Within r²SCAN, LiYbSb (lithium ytterbium antimonide) [Pnma] is found to have a mean atomic volume of 24 Å^3/atom.
Within HSE06, KLa$_2$Ga$_3$GeAs$_4$O$_2$ [P2$_1$/m] is found to have a calculated lowest direct bandgap of 0.79 eV, a mass density of 5.22 g/cm^3 and an energy relative to competing phases of 5 meV per atom.
Within r²SCAN, Am$_3$NbO$_7$ (americium niobium oxide) [P-1] is found to have a shortest Nb–O distance of 1.98 angstrom and a shortest Am–O distance of 2.22 angstrom.
Within r²SCAN, intermetallic MgAg$_4$Ga [P4/mmm] is found to have a R at λ = 450 nm of 76 %, a R at λ = 550 nm of 73 %, a R at λ = 633 nm of 71 % and a R at λ = 650 nm of 72 %.
Within r²SCAN, Zr8C5N3 [R-3m] is found to have an absorption cross section per unit volume of a small sphere in water from 400 to 700 nm of 14 μm²/μm³ and an absorption cross section per unit volume of a small sphere in water from 700 to 1350 nm of 17 μm²/μm³.
InAl$_2$N$_3$ (indium aluminum nitride) [Cmc2$_1$] was studied in HSE06, where its mean atomic volume equals 12 Å^3/atom.
intermetallic Ti$_2$TaNb$_8$ [C2/m] was studied in r²SCAN, where its hyperbolic spectral bandwidth Δ(ħω) equals 0.00 eV and its average imaginary part of the interband relative permittivity (800–2500 nm) equals 51.
Within r2SCAN+rVV10, the Pt (111)/BiTaO$_4$ (010) interface is found to have a closest atomic contact across the interface of 2.71 angstrom and a dipole-induced potential shift at the interface of 1.42 eV.
SrSn$_{0.5}$Ti$_{0.5}$O$_3$/AgTaO$_3$ (substrate: PrScO$_3$(001)) was studied in a dielectric-dependent hybrid+SOC, where its barrier height for holes going from SrSn$_{0.5}$Ti$_{0.5}$O$_3$ to AgTaO$_3$ equals -0.913 eV, its calculated E$_g$(SrSn$_{0.5}$Ti$_{0.5}$O$_3$) equals 5.014 eV and its calculated E$_g$(AgTaO$_3$) equals 3.173 eV.
intermetallic VFe$_4$Pt$_5$ [P4/mmm] was studied in r2SCAN+SOC, where its magnetocrystalline anisotropy K equals 7.08 MJ/m³.
Within mBJ, a Pb$_{Na}$ center in sodium metathioborate [R-3c] (with 16.7% lead) is found to have a calculated largest gap near E$_F$ of 3.094 eV and a calculated HOMO-LUMO gap of 0.264 eV.
Within HSE06, Li$_{10}$Zn$_4$O$_9$ (lithium zinc oxide) [P4$_2$/nmc] (+1% biaxial strain parallel to (001)) is found to have a calculated direct gap E$_g$,dir of 4.086 eV, a hole effective mass (harmonic mean over directions) of 1.857 mₑ, a strain-induced change in total energy of 1.153 meV per atom and an average in-plane normal stress (+ tensile, − compressive) of 1.943 GPa.
Within revPBE+D3, sodium magnesium trifluoride [Pnma] is found to have a bulk modulus K of 68 GPa. In experiments on NaMgF3 (Pnma), the bulk modulus is 75.7 GPa (orthorhombic perovskite, single crystal, 298 K, adiabatic).
GeSiC [Imm2] was studied in vdW-DF-cx, where its formation energy from the elements equals 0.4 eV per atom.
Within r²SCAN, interstitial O in amorphous Nb2O5 (mean over sites) (remark: the same calculation in HSE06 failed its lab check; a learned potential made the glass) is found to have a (0/1+) defect level above the top of the valence band of 0.90 eV, an acceptor ionization energy (1-/0) of 1.65 eV, a (2-/1-) defect level above the top of the valence band of 0.70 eV and a (2-/0) defect level above the top of the valence band of 1.17 eV.
Ca8PN4 [F-43m] was studied in r²SCAN, where its number of electrons per f.u. not assigned to any atom equals 0.55.
Within r²SCAN, intermetallic SrMgAg$_4$Al$_2$ [R-3m] is found to have an imaginary part of the interband dielectric function at 0.5 eV of 65, an imaginary part of the interband dielectric function at 0.75 eV of 29, an imaginary part of the interband dielectric function at 1 eV of 25, an imaginary part of the interband dielectric function at 1.25 eV of 26, an imaginary part of the interband dielectric function at 1.5 eV of 14 and an imaginary part of the interband dielectric function at 2 eV of 7.8.
MnCoAs$_2$ (manganese cobalt arsenide) [Pnnm] was studied in r²SCAN, where its average partial charge on manganese by Bader partitioning equals 0.86 e, its average partial charge on cobalt by Bader partitioning equals 0.27 e and its average partial charge on arsenic by Bader partitioning equals -0.57 e.
Within r2SCAN+rVV10 with HSE06 band edges, I4/m Nb4N5(001) on Pn-3m SiC2N4(100) (remark: this method failed a lab check: a barrier's change between two metals on one substrate) is found to have an n-SBH of 3.25 eV and a p-SBH of 2.31 eV.
CaPd2Ga5 [Immm] was studied in r²SCAN, where its bulk modulus K equals 87 GPa.
kambaldaite (NaNi$_4$(CO$_3$)$_3$(OH)$_3$·3H$_2$O) was studied in r2SCAN+U+rVV10, where its asymptotic Curie temperature equals -27 K.
Within r2SCAN+U and HSE06, MnFe$_2$Sb$_2$(PO$_4$)$_6$ [R-3] is found to have a max. polar LO freq. of 1292 cm-1.
Within r²SCAN, BaCuScS$_3$ (barium copper scandium sulfide) [Cmcm] is found to have an electron-phonon contribution to the band gap temperature coefficient at 300 K (fixed lattice) of -0.24 meV/K, a zero-point vibrational correction to the bandgap without lattice expansion of -112 meV and a constant-volume vibrational band-gap renormalisation at 300 K of -152 meV.
Within r²SCAN, La$_3$Ni$_2$Si$_2$N$_3$ [I4/mmm] is found to have a spectral position of the reflectivity minimum of 620 nm and a reflectivity at the bottom of the spectral dip of 24 %.